Calculated properties

Pb2TiNbO6 (P4/mmm); SevenNet-l3i5 (machine-learned potential); unit cell volume (Z = 1): 132.4 Å³
Ta3Ni4Pt2 (I4/mmm); r2SCAN; cell volume: 254.0 Å³; number of formula units Z: 2
CaAgSn2Se4 (P2/m); r²SCAN+rVV10; unit cell volume: 198.2 Å³; number of formula units Z: 1; volume per atom: 24.78 Å³
V5Pd9As7 (Amm2); PBE; unit cell volume (Z = 2): 658.6 Å³